Compound  Space group  Method  Elastic constant C13 [GPa]  Elastic constant C33 [GPa]  Elastic constant C44 [GPa]  Poisson's ratio (Hill average)  Vickers hardness (empirical estimate) [GPa]  Longitudinal speed of sound in a polycrystal [km/s]
tetragonal Al2 Ga1 In2 P5  #119  PBEsol  59.88  112.9  52.27  0.279  6.090  5.891